Calculated properties

When a neutral gallium vacancy (VGa) (site 1 of 2) in YGa6Al (P4/mmm) (vs. pure elements, 64 atoms/cell) is calculated with PET-OMAD-S (machine-learned potential), the formation energy is 0.7 eV. When neutral antisite magnesium on the titanium sublattice (MgTi) in MgTi4O8 (I-4m2) (vs. pure elements, 26 atoms/cell) is calculated with HSE06 (remark: doubtful: it includes the strain energy of another functional's geometry), the formation energy is -0.1 eV. When a neutral platinum interstitial (Pt_i) in SrScPt2Zn (I-4m2) (vs. pure elements, 25 atoms/cell) is calculated with PBEsol, the formation energy is 1.0 eV. We ran r²SCAN on neutral antisite gallium on the manganese sublattice (GaMn) in CuMn4GaSe8 (I-4m2) (vs. pure elements, 28 atoms/cell) and found that its formation energy is 0.7 eV. When neutral antisite silver on the calcium sublattice (AgCa) (site 1 of 2) in Ca2YAgSe4 (P2/m) (vs. pure elements, 32 atoms/cell) is calculated with PBEsol, the formation energy is 4.5 eV. We ran r²SCAN+rVV10 on a neutral lanthanum vacancy (VLa) in La8PTe4S3 (R-3m) (La-rich growth conditions, 6c site at fractional coordinates (0, 0, 0.26)) and found that its formation energy is 2.6 eV. We ran r²SCAN on a neutral oxygen vacancy (VO) in BiAlO3 (R3m) (at the O-rich extreme) (remark: Another defect let the crystal relax to a form that is 3 meV per atom lower, so the crystal is unstable at 0 K, and these numbers are for the undistorted form) and found that its formation energy is 5.1 eV. When a neutral indium vacancy (VIn) in ψ-Au3In2 (at the In-rich extreme) is calculated with r²SCAN (remark: ends as Au on In's site beside a vacancy of Au), the formation energy is 0.6 eV. We ran PET-OMat-S (machine-learned potential) on a neutral germanium vacancy (VGe) in GeSi2 (P63/mmc) (36-atom supercell, Si-rich conditions) and found that its formation energy is 2.5 eV. We ran r²SCAN on neutral antisite gold on the indium sublattice (AuIn) (site 1 of 3) in Au4In3Sn2Sb (P3m1) (vs. pure elements, 30 atoms/cell) and found that its formation energy is 0.5 eV. We ran r²SCAN on a neutral oxygen vacancy (VO) (site 2 of 2) in Ca2ZnO3 (Immm) (vs. pure elements, 30 atoms/cell) and found that its formation energy is 5.7 eV. When a neutral C interstitial in Pt3Au2 (P-3m1) (35-atom cell, Au-rich) is calculated with PBEsol (remark: doubtful), the formation energy is 0.9 eV. We ran PBEsol on a neutral interstitial copper atom (Cu_i) in sodium peroxide (P63/mmc) (32-atom supercell, O-rich conditions) and found that its formation energy is 1.7 eV. When a neutral hafnium vacancy (VHf) (site 2 of 4) in Hf4ZrSe8Te2 (P3m1) (vs. pure elements, 45 atoms/cell) is calculated with HSE06+D3(BJ) (remark: doubtful: it includes the strain energy of another functional's geometry), the formation energy is 5.7 eV. We ran r²SCAN on a neutral phosphorus vacancy (VP) in WNiP2 (P63/mmc) (at the P-rich extreme) and found that its formation energy is 2.1 eV. We ran r²SCAN on a neutral Y vacancy in CrB-type YSi (Cmcm) (Y-rich) and found that its formation energy is 3.4 eV. When a neutral gallium vacancy (VGa) (next to 1 As and 3 P) in In6Ga2P3As5 (P1) (vs. pure elements, 32 atoms/cell) is calculated with SCAN+rVV10 (remark: doubtful: it includes the strain energy of another functional's geometry), the formation energy is 4.1 eV. When a neutral sulfur vacancy (VS) in olivine-type Lu2ZnS4 (at the S-rich extreme) is calculated with r²SCAN, the formation energy is 4.1 eV. When a neutral selenium vacancy (VSe) in CdZnSe2 (P-4m2) (at the Se-rich extreme) is calculated with r²SCAN+rVV10, the formation energy is 3.0 eV. We ran r²SCAN on a neutral iridium vacancy (VIr) in Na2LiIrCl6 (R3) (vs. pure elements, 40 atoms/cell) and found that its formation energy is 3.7 eV. When a neutral lanthanum vacancy (VLa) in LaTi2Ir2 (I4/mmm) (vs. pure elements, 25 atoms/cell) is calculated with MACE-MPA-0 (machine-learned potential), the formation energy is 3.3 eV. We ran N12 on a neutral oxygen interstitial (O_i) in MgMnCo3O8 (C2) (vs. pure elements, 26 atoms/cell) (remark: doubtful: it includes the strain energy of another functional's geometry) and found that its formation energy is 1.6 eV. We ran r²SCAN on a neutral Sn-on-Ta antisite (6-fold site) in Ta4B3Sn (P63/mmc) (48-atom cell, from the pure elements) and found that its formation energy is 6.3 eV. When a neutral In vacancy in Ag2In2GeO6 (C2/m) (33-atom cell, from the pure elements) is calculated with r²SCAN+D3(BJ), the formation energy is 7.2 eV.